First-principles data

r2SCAN predicts that Sr$_3$Zn$_7$Ga$_4$ [C2/m] has a reflectance (450 nm) of 60 %, a reflectance (550 nm) of 64 %, a reflectance (633 nm) of 66 % and a reflectance (650 nm) of 66 %.

r2SCAN predicts that SrCaIr$_2$N$_2$ [P$\bar{4}$m2] has a reflectance (450 nm) of 48 %, a reflectance (550 nm) of 34 %, a reflectance (633 nm) of 60 % and a reflectance (650 nm) of 61 %.

r2SCAN predicts that Ta$_4$NiB [P4/mcc] has a reflectance (450 nm) of 51 %, a reflectance (550 nm) of 54 %, a reflectance (633 nm) of 59 % and a reflectance (650 nm) of 59 %.

r2SCAN predicts that YPb$_3$ [Pm$\bar{3}$m] has a reflectance (450 nm) of 68 %, a reflectance (550 nm) of 71 %, a reflectance (633 nm) of 74 % and a reflectance (650 nm) of 75 %.

r2SCAN predicts that CaMg$_{10}$Ag$_2$ [Fmmm] has a reflectance (450 nm) of 79 %, a reflectance (550 nm) of 80 %, a reflectance (633 nm) of 79 % and a reflectance (650 nm) of 79 %.

r2SCAN predicts that V$_{12}$Rh$_3$Si [Pmmm] has a reflectance (450 nm) of 62 %, a reflectance (550 nm) of 68 %, a reflectance (633 nm) of 68 % and a reflectance (650 nm) of 68 %.

r2SCAN predicts that Ti$_5$Sn$_3$Si [P6$_3$/mcm] has a reflectance (450 nm) of 44 %, a reflectance (550 nm) of 46 %, a reflectance (633 nm) of 52 % and a reflectance (650 nm) of 53 %.

r2SCAN predicts that Pd8Ga2Al [C2/m] has a reflectance (450 nm) of 53 %, a reflectance (550 nm) of 57 %, a reflectance (633 nm) of 60 % and a reflectance (650 nm) of 60 %.

r²SCAN+rVV10 predicts that Ba3Au4Sb2 [C2/m] has a reflectance (450 nm) of 42 %, a reflectance (550 nm) of 49 %, a reflectance (633 nm) of 43 % and a reflectance (650 nm) of 43 %.

r2SCAN gives AcPd$_4$Cd [F$\bar{4}$3m] a reflectance (450 nm) of 59 %, a reflectance (550 nm) of 60 %, a reflectance (633 nm) of 57 % and a reflectance (650 nm) of 55 %.

r2SCAN predicts that RhPdPt2 [P4/mmm] has a reflectance (450 nm) of 71 %, a reflectance (550 nm) of 76 %, a reflectance (633 nm) of 77 % and a reflectance (650 nm) of 77 %.

r2SCAN gives Ni6GeSi [P4/mmm] a reflectance (450 nm) of 52 %, a reflectance (550 nm) of 60 %, a reflectance (633 nm) of 63 % and a reflectance (650 nm) of 64 %.

r2SCAN predicts that TiVW$_{14}$ [Cmmm] has a reflectance (450 nm) of 53 %, a reflectance (550 nm) of 55 %, a reflectance (633 nm) of 58 % and a reflectance (650 nm) of 59 %.

r2SCAN gives Mg6Pt5Ga [Immm] a reflectance (450 nm) of 58 %, a reflectance (550 nm) of 64 %, a reflectance (633 nm) of 67 % and a reflectance (650 nm) of 68 %.

r2SCAN predicts that WNi$_3$ [Pmmn] has a reflectance (450 nm) of 63 %, a reflectance (550 nm) of 62 %, a reflectance (633 nm) of 61 % and a reflectance (650 nm) of 61 %.

r²SCAN+rVV10 gives La$_4$SnAsSe$_2$ [P2/m] a reflectance (450 nm) of 33 %, a reflectance (550 nm) of 30 %, a reflectance (633 nm) of 30 % and a reflectance (650 nm) of 30 %.

r2SCAN predicts that BaSn$_4$ [I4/mmm] has a reflectance (450 nm) of 65 %, a reflectance (550 nm) of 63 %, a reflectance (633 nm) of 59 % and a reflectance (650 nm) of 58 %.

r2SCAN predicts that Nb$_3$O [R$\bar{3}$c] has a reflectance (450 nm) of 54 %, a reflectance (550 nm) of 56 %, a reflectance (633 nm) of 58 % and a reflectance (650 nm) of 57 %.

r2SCAN gives orthorhombic BCuIr2 [Cmcm] a reflectance (450 nm) of 52 %, a reflectance (550 nm) of 51 %, a reflectance (633 nm) of 52 % and a reflectance (650 nm) of 52 %.

r2SCAN predicts that Zr$_3$Co$_2$RhGa$_3$ [P$\bar{6}$2m] has a reflectance (450 nm) of 54 %, a reflectance (550 nm) of 55 %, a reflectance (633 nm) of 55 % and a reflectance (650 nm) of 54 %.

r2SCAN gives Y4Pt3Ag [R-3m] a reflectance (450 nm) of 32 %, a reflectance (550 nm) of 40 %, a reflectance (633 nm) of 50 % and a reflectance (650 nm) of 53 %.

r2SCAN gives LuNi$_4$P$_2$ [P4$_2$/mnm] a reflectance (450 nm) of 41 %, a reflectance (550 nm) of 48 %, a reflectance (633 nm) of 53 % and a reflectance (650 nm) of 55 %.

r2SCAN gives Zr$_3$PtAl$_3$ [Cmcm] a reflectance (450 nm) of 45 %, a reflectance (550 nm) of 50 %, a reflectance (633 nm) of 51 % and a reflectance (650 nm) of 52 %.

r2SCAN gives HfTiCoIr [F-43m] a reflectance (450 nm) of 47 %, a reflectance (550 nm) of 47 %, a reflectance (633 nm) of 42 % and a reflectance (650 nm) of 43 %.

r²SCAN+rVV10 gives BaTi$_8$S$_{16}$ [P$\bar{3}$m1] a reflectance (450 nm) of 23 %, a reflectance (550 nm) of 39 %, a reflectance (633 nm) of 35 % and a reflectance (650 nm) of 36 %.

r2SCAN gives BaNiGa$_3$ [Cmcm] a reflectance (450 nm) of 47 %, a reflectance (550 nm) of 54 %, a reflectance (633 nm) of 62 % and a reflectance (650 nm) of 63 %.

r2SCAN predicts that La$_2$Pd$_3$Au [Fmmm] has a reflectance (450 nm) of 50 %, a reflectance (550 nm) of 46 %, a reflectance (633 nm) of 45 % and a reflectance (650 nm) of 45 %.

r2SCAN gives Y$_2$Cu$_2$Sn [Cmmm] a reflectance (450 nm) of 46 %, a reflectance (550 nm) of 43 %, a reflectance (633 nm) of 48 % and a reflectance (650 nm) of 50 %.

r2SCAN predicts that AuTi$_4$N$_3$ [P6$_3$/mmc] has a reflectance (450 nm) of 54 %, a reflectance (550 nm) of 63 %, a reflectance (633 nm) of 64 % and a reflectance (650 nm) of 63 %.

r2SCAN gives Li$_3$PmBi$_2$ [P$\bar{3}$m1] a reflectance (450 nm) of 44 %, a reflectance (550 nm) of 39 %, a reflectance (633 nm) of 44 % and a reflectance (650 nm) of 45 %.

r2SCAN predicts that YRh$_4$In$_6$ [I$\bar{4}$2m] has a reflectance (450 nm) of 44 %, a reflectance (550 nm) of 52 %, a reflectance (633 nm) of 58 % and a reflectance (650 nm) of 58 %.

r2SCAN gives CaLa$_2$Au$_6$ [P6/mmm] a reflectance (450 nm) of 39 %, a reflectance (550 nm) of 50 %, a reflectance (633 nm) of 58 % and a reflectance (650 nm) of 59 %.